Within r²SCAN, MgScCu4 (space group F-43m) (remark: without LO-TO splitting) is found to have a highest-frequency Γ mode without LO–TO splitting of 300 cm^-1.
MoIr3Al2 (space group P4/mmm) was studied in SG4 (remark: without LO-TO splitting), where its highest-frequency Γ mode without LO–TO splitting equals 422 cm^-1.